| crystal | space group | system | theory | remark | result | measured |
|---|---|---|---|---|---|---|
| orthorhombic PdMgLi₂O₃ | Pmmn, orthorhombic | - | r2SCAN | - | density 4.47 g/cc; energy relative to the most stable decomposition products 38 meV per atom; atomisation energy per atom 4.38 eV/atom | - |
| tetragonal GaCd₂CuTe₄ | I4̄2m, tetragonal | - | r2SCAN+rVV10 | - | density 5.89 g/cc; energy relative to the most stable decomposition products 24 meV per atom; atomisation energy per atom 2.87 eV/atom | - |
| triclinic ZrFeF₆ | P1̄, triclinic | - | r2SCAN+U | the magnetic order is undecided | magnetic moment 0.5 μ_B/atom | - |
| orthorhombic CuY₂Ge₆ | Amm2, orthorhombic | - | r2SCAN | - | bulk modulus 89 GPa | - |
| Ba2PtH4 | I4/mmm | - | phonons alone in r2SCAN, at 300 K | - | electron MFP at 300 K from r²SCAN 7.4 nm | - |
| rhombohedral AlInO₃ | R3m, rhombohedral | - | PBE | - | frequency of the lowest Γ-point optical mode (negative values denote imaginary frequencies) 176.8 cm^-1 | - |
| Ca2ZnAl3 | R-3m | wavelength: 555, thickness: 10 | PBEsol | - | yellowness (b*) 1; chroma C* 4; total solar absorptance of a smooth, flat surface 31 %; luminous transmittance in daylight (10 nm film) 25 %; bandwidth of hyperbolic dispersion 0.00 eV; polarization contrast in reflectance at 555 nm 9 points | - |
| monoclinic Ni(NH₃)₂Cl₂ (diamminenickel(II) chloride) | C2/m, monoclinic | - | r2SCAN+rVV10 | - | ΔEf -0.7 eV/atom | - |
| cubic PaGe₃ | Pm3̄m, cubic | - | r2SCAN | - | magnetic moment 0.0 μ_B/atom | - |
| cubic In₂Au | Fm3̄m, cubic | - | r2SCAN | - | resistivity ρ at 300 K 8 micro-ohm cm | resistivity = 6.3 μΩ cm (273 K) |
| Cs4PbSBr4 | Pmm2 | - | HSE06 | - | calculated electronic band gap 2.1 eV | - |
| tetragonal BaO2 | I4/mmm | +2.4% biaxial strain in the (001) plane | r2SCAN | - | frequency of the lowest Γ-point optical mode (negative values denote imaginary frequencies) 130.3 cm^-1 | - |